Simulation summary

crystal  symmetry  functional  result
monoclinic Ba<sub>6</sub>N<sub>2</sub>Zn  C2/m  r²SCAN+rVV10  E<sub>hull</sub> 97 meV per atom; E<sub>coh</sub> per atom 3.11 eV/atom; DOS at E<sub>F</sub> 0.32 per eV per atom; γ<sub>band</sub> 6.84 mJ/(mol K²); calculated density 4.07 g/cm^3
Sc2Zn5Sn  Cmcm  r2SCAN  E<sub>hull</sub> 12 meV per atom; E<sub>coh</sub> per atom 2.71 eV/atom; DOS at E<sub>F</sub> 0.35 per eV per atom; γ<sub>band</sub> 6.64 mJ/(mol K²); calculated density 6.25 g/cm^3; formation energy with SOC -0.374 eV/atom